First-principles data

At the r2SCAN level, Ta₆VFe (space group I4/mmm, no. 139) shows a bulk elastic modulus of 186 GPa.

At the r2SCAN level, Mg₃UN₄ (space group Cmmm, no. 65) shows a bulk elastic modulus of 154 GPa.

At the PBEsol level, ScTaIr₂ (space group Cmmm, no. 65) shows a bulk elastic modulus of 236 GPa.

According to r2SCAN+U, ZnNi₄O₈ (space group R3̄m, no. 166) has a bulk elastic modulus of 126 GPa.